First-principles data

Compound	Space group	Case	Method	Remark	Result
CaGeO3 wollastonite	P-1	O vacancy, site 2i at 0.26 0.32 0.27	r²SCAN with HSE06 band edges	further charges may be stable	zero-phonon line for electron capture in charge state +2 3.80 eV; lattice relaxation energy for electron capture by the +2 charge state 2.25 eV; average phonon energy for electron capture in charge state +2 34 meV; HR factor S, lower limit (e⁻ capture, charge state +2) 66.7; classical nonradiative multiphonon (NMP) barrier for electron capture in charge state +2 0.27 eV; emission maximum assuming radiative electron capture by a center of charge +2 1.55 eV
alpha-Mg2C3	-	vacant carbon site, at (x, y, z) = (0.21, 0.88, 0), Wyckoff 4g	r²SCAN with HSE06 band edges	-	zero-phonon line for electron capture in charge state +1 1.26 eV; lattice relaxation energy for electron capture by the +1 charge state 0.70 eV; average phonon energy for electron capture in charge state +1 53 meV; HR factor S, lower limit (e⁻ capture, charge state +1) 13.2; classical nonradiative multiphonon (NMP) barrier for electron capture in charge state +1 0.11 eV; emission maximum assuming radiative electron capture by a center of charge +1 0.57 eV
wurtzite CdTe	P63mc	Cr on Cd's site	r²SCAN+rVV10 with HSE06 band edges	-	zero-phonon line for electron capture in charge state +1 1.27 eV; lattice relaxation energy for electron capture by the +1 charge state 0.16 eV; average phonon energy for electron capture in charge state +1 15 meV; HR factor S, lower limit (e⁻ capture, charge state +1) 10.5; classical nonradiative multiphonon (NMP) barrier for electron capture in charge state +1 1.91 eV; emission maximum assuming radiative electron capture by a center of charge +1 1.11 eV
HfAs2O7	P2_1/c	nitrogen-for-oxygen substitution, Wyck. 4e, frac. coords [0.46, 0.07, 0.36]	r²SCAN with HSE06 band edges	further charges may be stable	zero-phonon line for electron capture in charge state 0 3.17 eV; lattice relaxation energy for electron capture by the 0 charge state 1.30 eV; average phonon energy for electron capture in charge state 0 63 meV; HR factor S, lower limit (e⁻ capture, charge state 0) 20.4; emission maximum assuming radiative electron capture by a center of charge 0 1.87 eV
pseudowollastonite-type BaGeO3	C2/c	Sb on Ge's site, site 8f at 0.12 0.46 0.25	r²SCAN with HSE06 band edges	-	0–0 transition energy for hole capture starting from charge state 0 2.93 eV; E_rel (h⁺ capture at q = 0) 1.70 eV; mean phonon energy ħω for hole capture at q = 0 47 meV; lower bound on the electron–phonon coupling strength (Huang–Rhys S) for hole capture at defect charge 0 36.6; PL peak position for radiative hole capture by the 0 charge state 1.23 eV
zinc-blende AlAs	F-43m	As on Al's site	DD-RSH-CAM	-	0–0 transition energy for hole capture starting from charge state 0 1.28 eV; E_rel (h⁺ capture at q = 0) 0.20 eV; mean phonon energy ħω for hole capture at q = 0 38 meV; lower bound on the electron–phonon coupling strength (Huang–Rhys S) for hole capture at defect charge 0 5.2; classical activation barrier to radiationless hole capture at a centre of charge 0 1.49 eV; PL peak position for radiative hole capture by the 0 charge state 1.08 eV
wurtzite BeTe	P6_3mc	iron-for-beryllium substitution	r²SCAN with HSE06 band edges	-	0–0 transition energy for hole capture starting from charge state -1 1.61 eV; E_rel (h⁺ capture at q = -1) 0.10 eV; PL peak position for radiative hole capture by the -1 charge state 1.51 eV; photoluminescence linewidth at 300 K for recombination of a valence-band hole with the defect in charge state -1 0.17 eV
ordered Hf0.75Ti0.25O2	P-1	aluminum-for-titanium substitution	r²SCAN with HSE06 band edges	-	zero-phonon line for electron capture in charge state 0 3.54 eV; lattice relaxation energy for electron capture by the 0 charge state 1.13 eV; average phonon energy for electron capture in charge state 0 52 meV; HR factor S, lower limit (e⁻ capture, charge state 0) 21.7; classical nonradiative multiphonon (NMP) barrier for electron capture in charge state 0 1.28 eV; emission maximum assuming radiative electron capture by a center of charge 0 2.41 eV
Hf3O3N2	Cm	chlorine-for-oxygen substitution, 2a site at (0.91, 0, 0.82)	r²SCAN with HSE06 band edges	-	0–0 transition energy for hole capture starting from charge state 0 3.34 eV; E_rel (h⁺ capture at q = 0) 1.01 eV; mean phonon energy ħω for hole capture at q = 0 47 meV; lower bound on the electron–phonon coupling strength (Huang–Rhys S) for hole capture at defect charge 0 21.5; PL peak position for radiative hole capture by the 0 charge state 2.33 eV
4H-SiC	-	interstitial tantalum	DD-RSH-CAM	-	0–0 transition energy for hole capture starting from charge state +1 1.80 eV; E_rel (h⁺ capture at q = +1) 0.32 eV; mean phonon energy ħω for hole capture at q = +1 90 meV; lower bound on the electron–phonon coupling strength (Huang–Rhys S) for hole capture at defect charge +1 3.5; classical activation barrier to radiationless hole capture at a centre of charge +1 1.75 eV; PL peak position for radiative hole capture by the +1 charge state 1.48 eV
C	Fd-3m	interstitial Li	r²SCAN with HSE06 band edges	further charges may be stable	0–0 transition energy for hole capture starting from charge state 0 4.59 eV; E_rel (h⁺ capture at q = 0) 1.12 eV; mean phonon energy ħω for hole capture at q = 0 79 meV; lower bound on the electron–phonon coupling strength (Huang–Rhys S) for hole capture at defect charge 0 14.3; classical activation barrier to radiationless hole capture at a centre of charge 0 2.68 eV; PL peak position for radiative hole capture by the 0 charge state 3.47 eV
BaGa2Ge2O8	P21/c	K on Ba's site	r²SCAN with HSE06 band edges	further charges may be stable	zero-phonon line for electron capture in charge state 0 3.71 eV; lattice relaxation energy for electron capture by the 0 charge state 1.24 eV; average phonon energy for electron capture in charge state 0 58 meV; HR factor S, lower limit (e⁻ capture, charge state 0) 21.2; classical nonradiative multiphonon (NMP) barrier for electron capture in charge state 0 1.24 eV; emission maximum assuming radiative electron capture by a center of charge 0 2.48 eV
AgZn3InS5	P1	Zn vacancy, site 1a at 0.5 0.34 0.01	r²SCAN with HSE06 band edges	further charges may be stable	zero-phonon line for electron capture in charge state -1 1.44 eV; lattice relaxation energy for electron capture by the -1 charge state 0.30 eV; average phonon energy for electron capture in charge state -1 27 meV; HR factor S, lower limit (e⁻ capture, charge state -1) 11.0; classical nonradiative multiphonon (NMP) barrier for electron capture in charge state -1 1.11 eV; emission maximum assuming radiative electron capture by a center of charge -1 1.15 eV
Bi2Te2O5(TeO3)2	P21/c	interstitial O	r²SCAN with HSE06 band edges	further charges may be stable	0–0 transition energy for hole capture starting from charge state -1 2.08 eV; E_rel (h⁺ capture at q = -1) 1.58 eV
CsK2Ho(PO4)2	P-3m1	vacant oxygen site, Wyckoff position 2d (1/3, 2/3, 0.92)	r²SCAN with HSE06 band edges	further charges may be stable	zero-phonon line for electron capture in charge state +1 4.28 eV
SrGeO3	P-1	interstitial Ge	r²SCAN with HSE06 band edges	further charges may be stable	zero-phonon line for electron capture in charge state +4 3.49 eV; lattice relaxation energy for electron capture by the +4 charge state 1.72 eV; average phonon energy for electron capture in charge state +4 36 meV; HR factor S, lower limit (e⁻ capture, charge state +4) 47.7; emission maximum assuming radiative electron capture by a center of charge +4 1.77 eV